AlB2-type NbB2 (P6/mmm) | PET-OMat-S (machine-learned potential) | wavenumber of the lowest-lying optical phonon at the Brillouin zone centre (negative if imaginary) 406.4 1/cm
NaPdGaO₄ (Imma, no. 74) | r²SCAN shifted to the HSE06 gap | photon energy at which the direct absorption coefficient reaches 1 μm⁻¹ 3.26 eV | calculated absorption edge offset above Eg 0.60 eV | photon energy at which the direct absorption coefficient reaches 10 μm⁻¹ 3.82 eV | direct contribution to the absorption coefficient at 589 nm 0.00 per μm | ideal solar cell efficiency η (thickness L = 0.5 μm, direct absorption) 2.0 %
InSbSe₂ (R-3m, no. 166), bromine on the selenium site, 1 in every 14 substituted | DFT-r2SCAN | unit cell dimension a 4.277 Å | lattice parameter c 21.23 Å | average distance from the dopant site to its 6 nearest neighbors 3.195 Å | ΔV_atom/V_atom 2.588 %
PdPtSb₂ (P-3m1, no. 164) | DFT-r2SCAN | n(Pd 4d) per atom summed over filled states 9.3 | occupied Pd 4d band centre relative to EF -3.48 eV | n(Pt 5d) per atom summed over filled states 9.0 | occupied Pt 5d band centre relative to EF -3.97 eV | n(Sb 5s) per atom summed over filled states 1.7 | occupied Sb 5s band centre relative to EF -9.77 eV
Mg₆IrPd₅ (Cmmm, no. 65) | DFT-r2SCAN | density of states at the Fermi energy 0.30 per eV per atom
La₄BiAs₂Se (P2/m, no. 10) | r²SCAN+rVV10 | intensity reflection coefficient at 450 nm 34 % | intensity reflection coefficient at 550 nm 32 % | intensity reflection coefficient at 633 nm 31 % | intensity reflection coefficient at 650 nm 32 %
Pb2ZnSSe2 (P-3m1), on the lattice of Pb2SnSSe2 | DFT-PBEsol | wavenumber of the lowest-lying optical phonon at the Brillouin zone centre (negative if imaginary) -69.81 1/cm
CdAl₄As₄Se (R3m, no. 160) | Meep, on r²SCAN with the gap of HSE06 | wire-grid extinction ratio (ER) at λ = 193 nm 22.2 dB | WGP transmittance at 193 nm 34 %
TiTa2W5Hg (P4/nmm) | DFT-r2SCAN | largest atom-resolved magnetic moment 1.03 μB | modulus of the electron spin polarization P(EF) 2 %
LaRh2Zn4 (I4/mmm), on the lattice of LaRh2Cu4 | DFT-r2SCAN | DOS within ~0.2 eV of EF 0.513 states/eV per atom
SrGaTaO₅ (C2/c, no. 15), vacant gallium site, at the chemical potential limit most favorable to the defect | r²SCAN with HSE06 band edges (remark: further charges may be stable) | formation energy in the +3 charge state with the Fermi level at the valence band maximum 0.07 eV | formation energy in the +2 charge state with the Fermi level at the valence band maximum 1.39 eV | formation energy in the +1 charge state with the Fermi level at the valence band maximum 3.17 eV | formation energy in the 0 charge state with the Fermi level at the valence band maximum 4.99 eV | formation energy in the -1 charge state with the Fermi level at the valence band maximum 6.85 eV | formation energy in the -2 charge state with the Fermi level at the valence band maximum 8.52 eV
YSc₄Rh₅ (P4/mmm, no. 123) | DFT-r2SCAN | minimum scandium–rhodium bond distance d_min 2.76 Å | minimum yttrium–rhodium bond distance d_min 2.94 Å
Y₃Pd₂Ag₂ (Cmmm, no. 65) | DFT-r2SCAN | calculated bandgap 0.00 eV
CsTlCl₄ (P2₁/c, no. 14) | r²SCAN+rVV10 | minimum thallium–chlorine bond distance d_min 2.41 Å | minimum cesium–chlorine bond distance d_min 3.51 Å
TaTiV₂N₄ (Pmm2, no. 25) | MACE-MPA-0 (machine-learned potential) | mean atomic volume 9.6 Å³ per atom
MgCrP₂O₇ (P-1, no. 2) | r²SCAN+U | n-type DOS effective mass 5.8 m_e | conduction band effective density of states Nc at 300 K 3.5e+20 cm⁻³ | separation between the lowest conduction band and the next one of the same spin 0.23 eV | energy of the opposite-spin conduction band minimum above the CBM 1.25 eV | hole eff. mass 14 m_e | valence-band density-of-states effective mass 14 m_e